Computed values

Within r2SCAN+rVV10, amorphous Bi39Ta37Zr24 oxide (remark: a learned potential made the glass) is found to have a harmonic heat capacity at 500 K of 0.332 kJ/(kg K) and a harmonic heat capacity at 600 K of 0.342 kJ/(kg K).
Within r2SCAN+rVV10, non-crystalline Si24.9Zr7.5B3.2O54.1N10.3 (remark: a learned potential made the glass) is found to have a harmonic heat capacity at 500 K of 0.818 kJ/(kg K) and a harmonic heat capacity at 600 K of 0.870 kJ/(kg K).
Within r2SCAN+rVV10, non-crystalline Si38Al2.9O16.5N42.6 (remark: a learned potential made the glass) is found to have a harmonic heat capacity at 100 K of 0.177 kJ/(kg K), a harmonic heat capacity at 150 K of 0.329 kJ/(kg K), a harmonic heat capacity at 200 K of 0.470 kJ/(kg K), a harmonic heat capacity at 250 K of 0.594 kJ/(kg K), a harmonic heat capacity at 300 K of 0.698 kJ/(kg K) and a harmonic heat capacity at 400 K of 0.856 kJ/(kg K).
non-crystalline germanium-antimony-selenium (24 at.% Ge, 37 at.% Sb and 39 at.% Se) was studied in r2SCAN+rVV10 (remark: a learned potential made the glass), where its harmonic heat capacity at 500 K equals 0.263 kJ/(kg K) and its harmonic heat capacity at 600 K equals 0.265 kJ/(kg K).